First-principles data

crystal  space group  system  functional  max. power factor/τ (T = 300 K) [×10¹⁰ W/(m K² s)]  max. power factor/τ (T = 600 K) [×10¹⁰ W/(m K² s)]  max. power factor/τ (T = 900 K) [×10¹⁰ W/(m K² s)]
orthorhombic zinc selenate  No. 63  valence-band holes  HSE06 + SOC  11  28  41
rhombohedral Ba3LaIrO6  No. 167  CB electrons  r2SCAN + SOC  8.3  20  28